Computed values

compound, space group, method, E_hull [meV per atom], atomization energy per atom [eV per atom], D(E_F) [per eV per atom], band-structure Sommerfeld coefficient γ_band [mJ/(mol K²)], ρ [g/cm^3], ΔH_f (incl. SOC) [eV per atom]
CeEuTe₆, "Amm2, #38", r²SCAN+rVV10, 13, 3.80, 0.77, 14.56, 7.02, -1.080